We ran r2SCAN+rVV10 on Ba6Rh2IBr3 (C2/m, no. 12) and found that its energy above hull is 5 meV/atom, its cohesive energy is 3.91 eV/atom, its states at Fermi level is 0.56 per eV per atom, its unenhanced Sommerfeld coefficient is 15.7 mJ/(mol K²), its density is 5.25 g/cm³ and its formation energy with spin-orbit coupling is -1.334 eV/atom. When Ta3Mo4 (R3m, no. 160) is calculated with PBEsol+DMFT, the electronic heat capacity coefficient γ is 8.365 mJ/(mol K²). When Ba4SrIn6 (P-6m2, no. 187) is calculated with DFT-r2SCAN, the energy above hull is 45 meV/atom, the cohesive energy is 2.76 eV/atom, the states at Fermi level is 0.55 per eV per atom, the unenhanced Sommerfeld coefficient is 14.3 mJ/(mol K²) and the density is 5.55 g/cm³. We ran r2SCAN+U on Sr7Mn4O15 (P2_1/c, no. 14) and found that its isochoric heat capacity (50 K) is 91 J/(mol K), its isochoric heat capacity (100 K) is 231 J/(mol K), its isochoric heat capacity (200 K) is 421 J/(mol K), its isochoric heat capacity (298 K) is 515 J/(mol K), its isochoric heat capacity (600 K) is 608 J/(mol K) and its isochoric heat capacity (1000 K) is 634 J/(mol K). We ran PET-OMAD-S (machine-learned potential) on pseudocubic Si3P4 (P-43m, no. 215) and found that its lowest optical phonon at the zone centre (negative if imaginary) is 148.2 cm⁻¹, its mean linear thermal expansion coefficient at 300 K is 4.482 10⁻⁶/K, its mean Grüneisen parameter at 300 K is 0.521, its heat capacity at constant pressure at 300 K is 144.20 J/(mol K) and its entropy at 298.15 K is 148.75 J/(mol K). When Ba2PdAu (P4/mmm, no. 123) is calculated with DFT-r2SCAN, the energy above hull is 42 meV/atom, the cohesive energy is 3.55 eV/atom, the states at Fermi level is 0.48 per eV per atom, the unenhanced Sommerfeld coefficient is 4.48 mJ/(mol K²), the density is 7.93 g/cm³ and the formation energy with spin-orbit coupling is -0.640 eV/atom. When MnFe2Ge2 (Pmma, no. 51) is calculated with DFT-r2SCAN, the energy above hull is 65 meV/atom, the cohesive energy is 4.11 eV/atom, the states at Fermi level is 0.45 per eV per atom, the unenhanced Sommerfeld coefficient is 5.25 mJ/(mol K²) and the density is 7.36 g/cm³. We ran r2SCAN+rVV10 on Sr3Ge2P4 (P2_1/c, no. 14) and found that its vibrational entropy (50 K) is 27.9 J/(mol K), its vibrational entropy (100 K) is 92.7 J/(mol K), its vibrational entropy (200 K) is 205.2 J/(mol K), its vibrational entropy (298 K) is 284.4 J/(mol K), its vibrational entropy (600 K) is 434.7 J/(mol K) and its vibrational entropy (1000 K) is 548.1 J/(mol K). When Pd12GaSb3 (P4/mmm) is calculated with DFT-r2SCAN, the energy above hull is 48 meV/atom, the cohesive energy is 4.13 eV/atom, the states at Fermi level is 0.46 per eV per atom, the unenhanced Sommerfeld coefficient is 17.4 mJ/(mol K²), the density is 11.21 g/cm³ and the formation energy with spin-orbit coupling is -0.394 eV/atom. When Zr(HPO3)2 (P-3, no. 147) is calculated with r2SCAN+rVV10, the isochoric heat capacity (50 K) is 32 J/(mol K), the isochoric heat capacity (100 K) is 70 J/(mol K), the isochoric heat capacity (200 K) is 124 J/(mol K), the isochoric heat capacity (298 K) is 158 J/(mol K), the isochoric heat capacity (600 K) is 217 J/(mol K) and the isochoric heat capacity (1000 K) is 246 J/(mol K). We ran PET-OMAD-S (machine-learned potential) on Y4AsTe3 (Cmmm, no. 65) and found that its lowest optical phonon at the zone centre (negative if imaginary) is 55.94 cm⁻¹, its mean linear thermal expansion coefficient at 300 K is 7.333 10⁻⁶/K, its mean Grüneisen parameter at 300 K is 1.035, its heat capacity at constant pressure at 300 K is 193.84 J/(mol K) and its entropy at 298.15 K is 312.40 J/(mol K). When HgCd(SCN)4 (I-4, no. 82) is calculated with DFT-r2SCAN, the isochoric heat capacity (50 K) is 102 J/(mol K), the isochoric heat capacity (100 K) is 168 J/(mol K), the isochoric heat capacity (200 K) is 231 J/(mol K), the isochoric heat capacity (298 K) is 263 J/(mol K), the isochoric heat capacity (600 K) is 304 J/(mol K) and the isochoric heat capacity (1000 K) is 325 J/(mol K).